* Ga2Ni2PtIrTi2 (#115): SOGGA conventional cell volume (Z = 1) 107.5 Å³
* InCdBr3 (#221): r²SCAN volume of the unit cell 162.8 Å³, number of atoms in the cell 5
* W2As4S7 (R3): r2SCAN+rVV10 unit cell volume (hexagonal axes, Z = 6) 1867 Å³
* Pb2WO5 (Pnma): PET-OMat-S (machine-learned potential) volume of the unit cell 485.0 Å³, number of formula units Z 4
* Al2GaN2As (#119): MS1 volume of the conventional unit cell (Z = 2) 171.0 Å³
* Sc2AlN3 (Immm): HSE unit cell volume (Z = 2) 124.9 Å³
* RhIrRuZr (#47): r²SCAN volume of the conventional unit cell (Z = 1) 61.36 Å³
* LaYAl2O6 (I-42m): GGA-PBE unit-cell volume (20 atoms) 214.9 Å³